Calculated properties

Calculations on AuAgHg2 (Fm-3m, cubic) with PBE yield a unit cell volume (16 atoms) of 326.2 Å³ and a volume per atom of 20.39 Å³.

Calculations on IrPd3Sb4 (P-3m1, trigonal) with r2SCAN yield a unit-cell volume (Z = 1) of 163.0 Å³ and a volume per atom of 20.37 Å³.

Calculations on ZnPbSSe (R3m, rhombohedral) with PBEsol yield a volume of the unit cell (hexagonal axes) of 263.2 Å³ and a number of formula units Z of 3.

Calculations on InSiPS2 (P63mc, hexagonal) with r2SCAN+rVV10 yield a unit cell volume of 715.8 Å³ and a number of atoms in the cell of 30.

With MS-B86bl, we obtain for CuAu-ordered copper aluminum disulfide a cell volume V of 74.31 Å³ and a number of formula units Z of 1.

Calculations on Mo3Al2C (P4132) with r2SCAN yield a conventional cell volume of 322.4 Å³ and a number of formula units Z of 4.

With WC, we obtain for Co3Ge2S2 (R-3m, rhombohedral) a unit cell volume (hexagonal axes) of 281.8 Å³ and a number of atoms in the cell of 21.

Calculations on LiAgPdI6 (R-3) with r2SCAN+rVV10 yield a volume of the unit cell (hexagonal axes, Z = 6) of 1705 Å³.

Calculations on Na6Bi2O (R-3, rhombohedral) with r2SCAN+rVV10 yield a cell volume (hexagonal axes) of 654.2 Å³ and a number of atoms in the cell of 27.

With PET-OMat-S (machine-learned potential), we obtain for TaWMo2N4 (P3m1, trigonal) a cell volume V (8 atoms) of 82.90 Å³.

Calculations on Pd2Ge (P4/nmm, tetragonal) with r2SCAN yield a cell volume (Z = 2) of 93.06 Å³.

Calculations on In2Ga2AlAs5 (R3m, rhombohedral) with PET-MAD-S 1.6 (machine-learned potential) yield a volume of the conventional unit cell (hexagonal axes) of 751.8 Å³ and a number of formula units Z of 3.

With r2SCAN, we obtain for MgAl2TiO6 (Pna21, orthorhombic) a conventional cell volume of 395.2 Å³ and a number of atoms in the cell of 40.

Calculations on B1 lead selenide with r2SCAN yield a unit cell volume of 235.9 Å³, a number of atoms in the cell of 8 and a volume per atom of 29.49 Å³.

Calculations on KRbInLiCl6 (F-43m) with PBEsol yield a unit-cell volume (Z = 4) of 1015 Å³.

With HSE06, we obtain for LiLa3SiS7 (P63, hexagonal) a unit-cell volume (24 atoms) of 535.7 Å³.

With EAM (force field), we obtain for Au2AgCu (Fm-3m, cubic) a unit cell volume of 253.5 Å³ and a number of formula units Z of 4.

Calculations on La4PoTe3 (Pm-3m) with BEEF-vdW yield a volume of the conventional unit cell of 283.0 Å³ and a number of formula units Z of 1.

With MACE-MPA-0 (machine-learned potential), we obtain for Nb4CoPt3Si4 (Pm, monoclinic) a volume of the unit cell of 177.7 Å³ and a number of atoms in the cell of 12.

Calculations on Cu2CdSnSSe3 (Cm, monoclinic) with r2SCAN+rVV10 yield a unit cell volume of 373.0 Å³ and a number of formula units Z of 2.

With B3LYP, we obtain for phosphorus pentaselenide (P2Se5) (P21/c, monoclinic) (remark: it relaxed far from the starting structure) a cell volume V (Z = 4) of 2272 Å³.

Calculations on MnTi2HfO6 (R3, rhombohedral) with PBEsol (remark: doubtful) yield a unit cell volume (hexagonal axes, Z = 3) of 330.4 Å³.

With PBEsol, we obtain for V6RhCo (Pm-3, cubic) a unit-cell volume of 101.1 Å³ and a number of formula units Z of 1.

With r2SCAN, we obtain for AgPaO3 (R-3c, rhombohedral) a volume of the unit cell (hexagonal axes, Z = 6) of 444.6 Å³.

Calculations on CeNiMg3Al (Cmcm, orthorhombic) with PBEsol yield a cell volume V (Z = 4) of 489.1 Å³.

With PBE+D3(BJ), we obtain for TiSSe (P3m1) a unit-cell volume of 57.87 Å³, a number of atoms in the cell of 3 and a volume per atom of 19.29 Å³.

With HISS, we obtain for InGa4Sb5 (I-4m2) a unit cell volume of 589.5 Å³ and a number of formula units Z of 2.

With r2SCAN+D3(BJ), we obtain for Y4Ga2O (I4/mmm, tetragonal) a conventional cell volume of 318.5 Å³, a number of atoms in the cell of 14 and a volume per atom of 22.75 Å³.

Calculations on CaMgNiGa2 (P4/mmm, tetragonal) with PBEsol yield a unit cell volume of 98.32 Å³ and a number of atoms in the cell of 5.

With r2SCAN+rVV10, we obtain for rhenium diboride (ReB2) (P63/mmc, hexagonal) a unit cell volume of 106.1 Å³ and a number of atoms in the cell of 12.

With r2SCAN+U, we obtain for CuCdPt2O6 (Cmmm, orthorhombic) a unit cell volume of 228.8 Å³ and a number of formula units Z of 2.

With r2SCAN+rVV10, we obtain for RbSnBr2Cl (Pnma) a unit cell volume of 646.0 Å³, a number of formula units Z of 4 and a volume per atom of 32.30 Å³.